Simulation summary

Calculations on YHSe₂ (#11) with r2SCAN+D3(BJ) yield a cell volume of 192.1 Å³ and a number of formula units Z of 2. With AM05, we obtain for Ga₂S₂Te (#109) a cell volume (20 atoms) of 514.5 Å³ and a volume per atom of 25.72 Å³. With r2SCAN+D3(BJ), we obtain for Ta₂ReS₅Se (#8) a unit cell volume (Z = 2) of 341.6 Å³. Calculations on CdSb₂I₂ (#166) with r2SCAN+D4 yield a conventional cell volume (hexagonal axes) of 549.3 Å³, a number of formula units Z of 3 and a volume per atom of 36.62 Å³. Calculations on In₆LuScO₂ (#225) with HSEsol yield a unit cell volume (Z = 4) of 824.4 Å³ and a volume per atom of 20.61 Å³. With r²SCAN, we obtain for V₄GaGe₂Si (#140) a unit cell volume (Z = 4) of 445.1 Å³. With r²SCAN, we obtain for ThMn₂B₂C (#139) a unit cell volume of 156.0 Å³ and a number of atoms in the cell of 12. Calculations on LuCr₄Al₈ (#139) with GGA-PBE yield a unit cell volume of 398.3 Å³, a number of formula units Z of 2 and a volume per atom of 15.32 Å³. With r²SCAN, we obtain for Fe₁₃Ir₃ (#123) a volume of the conventional unit cell (16 atoms) of 199.4 Å³. With PET-MAD-S 1.6 (machine-learned potential), we obtain for Si₄GeC₃ (#215) a cell volume (Z = 1) of 100.3 Å³. Calculations on K₂ReH₉ (#189) with r2SCAN0 yield a volume of the conventional unit cell (36 atoms) of 430.2 Å³. Calculations on SnSi₅C₂ (#8) with r²SCAN yield a unit-cell volume of 261.6 Å³ and a number of atoms in the cell of 16. With HSE, we obtain for MgPt₂Al (#139) a cell volume of 117.8 Å³ and a number of atoms in the cell of 8. Calculations on CuGeIn₂O₅ (#156) with r2SCAN+rVV10 yield a volume of the conventional unit cell of 110.0 Å³ and a number of atoms in the cell of 9. With GGA-PBEsol, we obtain for Mn₃Sn₂ (#62) a unit cell volume (20 atoms) of 316.0 Å³. With LDA, we obtain for Cd₆SeS₂Te₃ (#157) a conventional cell volume of 348.0 Å³ and a number of atoms in the cell of 12. With GGA-PBEsol, we obtain for SnHgSe₂ (#123) a unit-cell volume of 97.58 Å³, a number of atoms in the cell of 4 and a volume per atom of 24.39 Å³. Calculations on Mg₄Pd₁₅Bi (#123) with r²SCAN yield a conventional cell volume (20 atoms) of 311.8 Å³. With r2SCAN+rVV10, we obtain for CoAu₂Mo₂Te₅ (#11) a cell volume of 1841 Å³ and a number of formula units Z of 8. With HSE, we obtain for monoclinic wolframite-type CuWO₄ (remark: not the ground state) a unit cell volume of 131.9 Å³, a number of atoms in the cell of 12 and a volume per atom of 10.99 Å³. With r²SCAN, we obtain for Tm₃Pd₂Hg₃ (#189) a unit cell volume (Z = 1) of 173.9 Å³. Calculations on BaAu2P4 (Fddd) with r2SCAN+rVV10 yield a unit-cell volume of 1268 Å³ and a number of formula units Z of 8. Calculations on Cu₂BeGeSe₄ (#121) with r²SCAN yield a volume of the conventional unit cell (16 atoms) of 324.8 Å³. Calculations on NaAg₃Ta₂Sb₂O₁₂ (#146) with GGA-PBE yield a unit cell volume (hexagonal axes) of 735.9 Å³ and a number of formula units Z of 3. With GFN1-xTB (tight binding), we obtain for Sn₃SiGe₄ (#8) a cell volume V (16 atoms) of 429.7 Å³. Calculations on Li₄InI₅ (#87) with r2SCAN+rVV10 yield a cell volume V (Z = 2) of 602.6 Å³. Calculations on Bi₃In₅Se₁₂ (#230) with HSE06+D3 yield a volume of the conventional unit cell of 4301 Å³ and a number of atoms in the cell of 160. With r²SCAN, we obtain for Sr2BiNbO6 (I4/m) a unit cell volume of 296.3 Å³, a number of atoms in the cell of 20 and a volume per atom of 14.82 Å³. With GGA-PBEsol, we obtain for epsilon-Au₃In a unit cell volume of 142.7 Å³ and a number of formula units Z of 2. Calculations on Zn₃PbTe₄ (#221) with vdW-DF2 yield a cell volume V (Z = 1) of 251.2 Å³. Calculations on AlReO₄ (#12) with GGA-PBE yield a cell volume of 239.8 Å³ and a number of atoms in the cell of 24. With SevenNet-l3i5 (machine-learned potential), we obtain for HfCoNiSi₂ (#66) a unit cell volume of 270.6 Å³ and a number of atoms in the cell of 20.